Calculated properties

Crystal & Space group & Method & Result \\
\hline
Ti6Fe7Zn5 & P-3m1 & r2SCAN & unit-cell volume 498.2 Å³; number of formula units Z 2 \\
β-indium monoselenide & - & PET-OMat-S+D3(BJ) (machine-learned potential) & conventional cell volume 236.2 Å³; number of atoms in the cell 8 \\
hexagonal BaCuBi & P6$_3$/mmc, #194 & HSE06 & volume of the conventional unit cell (6 atoms) 186.6 Å³; volume per atom 31.10 Å³ \\
NiV15Si8O56 & R3 & r2SCAN & unit cell volume (hexagonal axes, Z = 3) 3247 Å³; volume per atom 13.53 Å³ \\